[HSEsol] Tl3BiSe4 (I4/mmm): unit cell volume (16 atoms) = 433.1 Å³